Simulation summary

## cubic intermetallic ZrCo<sub>5</sub> in F-43m, -2.4% uniaxial deformation along [111]
DFT (LDA) results
net spin moment: 0.97 Bohr magnetons per atom

## GdNi2P2 in I4/mmm, +0.8% uniaxial strain along [100]
EV93 results
net spin moment: 1.38 Bohr magnetons per atom

## orthorhombic Mn<sub>8</sub>Si<sub>2</sub>B<sub>3</sub> in Pmmn
DFT-r2SCAN results
remark: the magnetic order is undecided
net spin moment: 0.00 Bohr magnetons per atom

## double perovskite Sr<sub>2</sub>CuOsO<sub>6</sub>
DFT-r2SCAN results
net spin moment: 0.10 Bohr magnetons per atom

## triclinic LiTiV<sub>2</sub>O<sub>6</sub> (lithium titanium vanadium oxide) in P1
r2SCAN+U results
net spin moment: 0.30 Bohr magnetons per atom

## orthorhombic MnRh<sub>2</sub>WO<sub>8</sub> (manganese rhodium tungsten oxide) in Cmmm
DFT (LDA) results
net spin moment: 0.20 Bohr magnetons per atom

## tetragonal intermetallic NdZnGa<sub>3</sub> in I4mm
DFT-r2SCAN results
remark: 4f moments left out
net spin moment: 0.00 Bohr magnetons per atom

## monoclinic Th<sub>2</sub>SnC<sub>2</sub> (thorium tin carbide) in C2/c
DFT-r2SCAN results
net spin moment: 0.00 Bohr magnetons per atom

## monoclinic Pt<sub>5</sub>B<sub>2</sub> (platinum boride) in C2/c
DFT-r2SCAN results
net spin moment: 0.00 Bohr magnetons per atom

## monoclinic TaCO<sub>4</sub> in P2<sub>1</sub>/c
DFT-r2SCAN results
net spin moment: 0.00 Bohr magnetons per atom

## orthorhombic intermetallic NiPd<sub>3</sub>Cu<sub>4</sub> in Immm
DFT-r2SCAN results
net spin moment: 0.10 Bohr magnetons per atom

## orthorhombic RbZrVF<sub>7</sub> (rubidium zirconium vanadium fluoride) in Cmcm
r2SCAN+U results
net spin moment: 0.00 Bohr magnetons per atom

## Sc2CoIn in P4/mmm
DFT (LDA) results
net spin moment: 0.09 Bohr magnetons per atom

## tetragonal YCo<sub>9</sub>Ge<sub>4</sub> (yttrium cobalt germanide) in I4/mcm
DFT-r2SCAN results
net spin moment: 0.84 Bohr magnetons per atom

## orthorhombic MgCoAlO<sub>4</sub> (magnesium cobalt aluminum oxide) in Imma
r2SCAN+U results
net spin moment: 0.00 Bohr magnetons per atom

## tetragonal La<sub>2</sub>FeCo<sub>3</sub>Si<sub>4</sub> (lanthanum iron cobalt silicide) in P-4m2
DFT-r2SCAN results
net spin moment: 0.00 Bohr magnetons per atom

## rhombohedral NaSr<sub>3</sub>SbO<sub>6</sub> in R-3c
DFT-r2SCAN results
net spin moment: 0.00 Bohr magnetons per atom

## hexagonal TiRe<sub>3</sub>N<sub>2</sub> (titanium rhenium nitride) in P6<sub>3</sub>/mmc
DFT-r2SCAN results
net spin moment: 0.00 Bohr magnetons per atom

## tetragonal Ag<sub>2</sub>HgSiTe<sub>4</sub> in I-4
HSEsol results
net spin moment: 0.00 Bohr magnetons per atom

## monoclinic Ca<sub>2</sub>MnNbO<sub>6</sub> (calcium manganese niobium oxide) in P2<sub>1</sub>/m
r2SCAN+U results
net spin moment: 0.00 Bohr magnetons per atom

## hexagonal V<sub>5</sub>Ge<sub>3</sub>B in P6<sub>3</sub>/mcm
DFT-r2SCAN results
net spin moment: 0.00 Bohr magnetons per atom

## triclinic CaFe<sub>2</sub>(P<sub>2</sub>O<sub>7</sub>)<sub>2</sub> in P-1
r2SCAN+U results
net spin moment: 0.00 Bohr magnetons per atom

## tetragonal MnBiNO in P4/nmm, pressurized to 12 GPa
DFT-HSE06 results
net spin moment: 0.82 Bohr magnetons per atom

## Sc2InAl in P4/mmm
DFT-r2SCAN results
net spin moment: 0.00 Bohr magnetons per atom

## monoclinic Ni<sub>3</sub>GeSe<sub>2</sub>S<sub>2</sub> in C2
DFT-r2SCAN results
net spin moment: 0.00 Bohr magnetons per atom

## orthorhombic Na<sub>2</sub>TiCl<sub>4</sub> (sodium titanium chloride) in Pbam
r2SCAN+U results
net spin moment: 0.00 Bohr magnetons per atom

## tetragonal intermetallic Cr<sub>5</sub>CoGa<sub>3</sub> in I4mm
DFT-r2SCAN results
remark: the magnetic order is undecided
net spin moment: 0.00 Bohr magnetons per atom

## tetragonal intermetallic Ti<sub>3</sub>Zn<sub>2</sub>In in P4/mmm
DFT-r2SCAN results
net spin moment: 0.00 Bohr magnetons per atom

## hexagonal intermetallic YCd<sub>2</sub> in P6/mmm
DFT-r2SCAN results
net spin moment: 0.07 Bohr magnetons per atom

## orthorhombic intermetallic PuCuHg in Imma
DFT-r2SCAN results
net spin moment: 0.00 Bohr magnetons per atom

## Ba3CeInS6 in R-3c
r2SCAN+rVV10 results
net spin moment: 0.00 Bohr magnetons per atom

## orthorhombic intermetallic CoAg<sub>5</sub> in Cmmm
HSEsol results
remark: not the ground state
net spin moment: 0.34 Bohr magnetons per atom